Calculated properties

We ran r2SCAN on BiMg₈ (space group I4/mmm, no. 139) and found that its Bader partial charge averaged over Mg sites is 0.32 e and its Bader partial charge averaged over Bi sites is -2.54 e. When Li4Co2OF7 (space group Pc) is calculated with r2SCAN+U, the mean atomic volume is 10.2 Å³ per atom. We ran HSE06 + SOC on ZnTe/Ga₀.₃₁₂₅Al₀.₆₈₇₅Sb (substrate: GaSb(110)) and found that its hole barrier from the first layer into the second layer is -0.568 eV, its calculated energy gap of the first layer is 1.953 eV and its calculated energy gap of the second layer is 1.320 eV. When RhSc₂Lu₄O₁₂ (space group P1, no. 1) is calculated with vdW-DF-C09, the maximum local spin moment is 1.306 μB. When MoW2Ru3Ni6 (space group C2/m) is calculated with BLYP, the D(E) averaged from about 0.4 eV below to about 0.4 eV above E_F is 0.833 states/eV per atom. We ran r2SCAN+rVV10 on C₅H₅N₂NaO₄ (space group P-1, no. 2) and found that its carbon 2p occupation number per atom is 2.5, its occupied C 2p band center relative to the valence band maximum is -5.39 eV, its oxygen 2p occupation number per atom is 4.6, its occupied O 2p band center relative to the valence band maximum is -4.08 eV, its nitrogen 2p occupation number per atom is 2.7 and its occupied N 2p band center relative to the valence band maximum is -5.32 eV. We ran mTASK on cubic SrF₂ (space group Fm-3m, no. 225) (with r2SCAN cell and atomic positions) and found that its calculated band gap is 11.76 eV. When InZnAgZr (space group Pmmm, no. 47) is calculated with r2SCAN, the ⟨V_Bader⟩(Zr) is 15.9 Å3, the ⟨V_Bader⟩(Ag) is 21.1 Å3, the ⟨V_Bader⟩(Zn) is 17.7 Å3 and the ⟨V_Bader⟩(In) is 21.7 Å3. When Ni₄Ca₂Ge₃Si (space group P-4m2, no. 115) is calculated with r2SCAN, the Re(ε) at 633 nm is -7.7 and the imaginary part of the dielectric constant at a wavelength of 633 nm is 11. When InAs/Ga₀.₇₅Al₀.₂₅Sb (substrate: GaSb(110)) is calculated with HSE06 + SOC, the electron barrier from the first layer into the second layer is 1.13 eV, the hole barrier from the first layer into the second layer is -0.497 eV, the calculated energy gap of the first layer is 0.253 eV and the calculated energy gap of the second layer is 0.886 eV. We ran r2SCAN on SrZrP₂O₈ (space group P-1, no. 2) and found that its density of states effective mass for electrons is 7.8 m₀, its CB effective density of states at room temperature is 5.5e+20 cm⁻³, its energy difference between the first and second conduction bands is 0.05 eV, its hole effective mass m_h* is 5.4 m₀, its hole DOS effective mass is 5.2 m₀ and its effective density of states in the valence band at room temperature is 2.9e+20 cm⁻³. When Mg6Pd5Bi (space group Immm) is calculated with r2SCAN, the mean atomic volume is 17.2 Å³ per atom.